Computed values

formula, space group, method, result
monoclinic KPbCuCl6, C2, r²SCAN+rVV10, shortest Cu–Cl bond length 2.29 angstrom; shortest Pb–Cl bond length 2.62 angstrom; shortest K–Cl bond length 3.08 angstrom
tetragonal Hf3NbZn12, P4/mmm, DFT (r2SCAN), shortest Nb–Zn bond length 2.76 angstrom; closest Zn–Zn contact distance 2.76 angstrom; shortest Hf–Zn bond length 2.80 angstrom
orthorhombic TiIn, Pnma, DFT (r2SCAN), shortest Ti–In bond length 2.88 angstrom
trigonal RbK2GdV2O8, P-3m1, DFT (r2SCAN), shortest V–O bond length 1.65 angstrom; shortest Gd–O bond length 2.28 angstrom; shortest K–O bond length 2.59 angstrom; shortest Rb–O bond length 3.07 angstrom
černýite (CCdTS), -, DFT (r2SCAN), shortest Cu–S bond length 2.31 angstrom; shortest Sn–S bond length 2.44 angstrom; shortest Cd–S bond length 2.54 angstrom
orthorhombic Hf4AlC2, Cmcm, DFT (r2SCAN), shortest Hf–C bond length 2.26 angstrom; shortest Hf–Al bond length 2.73 angstrom
monoclinic CaIrZn11, C2/m, DFT (r2SCAN), closest Zn–Zn contact distance 2.54 angstrom; shortest Ir–Zn bond length 2.55 angstrom; shortest Ca–Zn bond length 3.13 angstrom
monoclinic Sr3Mg7Ga4, C2/m, DFT (r2SCAN), shortest Mg–Ga bond length 2.82 angstrom; shortest Sr–Ga bond length 3.29 angstrom